Computed values

C$_{12}$H$_{17}$N$_3$O$_2$ (P-1); r²SCAN+rVV10; unit-cell volume (Z = 2) 600.4 Å³
Hg$_2$Zn$_3$S$_2$Te$_3$ (Imm2); Stillinger-Weber (force field); unit-cell volume 533.4 Å³; number of formula units Z 2; volume per atom 26.67 Å³
Sr$_3$CaAl$_6$O$_{13}$ (R3m); DFT-PBEsol; unit-cell volume (hexagonal axes, 69 atoms) 1090 Å³
Au4NI (I-4m2); PET-MAD-S 1.6 (machine-learned potential); unit-cell volume 239.7 Å³; number of formula units Z 2; volume per atom 19.97 Å³
Ra$_2$MnO$_4$ (Fmm2); DFT (r2SCAN); unit-cell volume 447.2 Å³; number of atoms in the cell 28
Dy$_3$CdO$_2$(BH$_4$)$_2$Br$_4$F (P3); r²SCAN+rVV10; unit-cell volume 304.9 Å³; number of atoms in the cell 21
In4NP2As (R3m); DFT-PBE; unit-cell volume (hexagonal axes) 586.1 Å³; number of formula units Z 3
Pd2CuSn (P4/mmm); hybrid DFT (HSE06); unit-cell volume (Z = 2) 124.3 Å³; volume per atom 15.54 Å³